Simulation summary

Sr2AgRuO6 (space group R3) / DFT (r2SCAN) / vibrational Helmholtz energy A_vib at 50 K: 50 meV per atom / vibrational Helmholtz energy A_vib at 100 K: 47 meV per atom / vibrational Helmholtz energy A_vib at 200 K: 33 meV per atom / vibrational Helmholtz energy A_vib at 298 K: 10 meV per atom / vibrational Helmholtz energy A_vib at 600 K: -99 meV per atom / vibrational Helmholtz energy A_vib at 1000 K: -302 meV per atom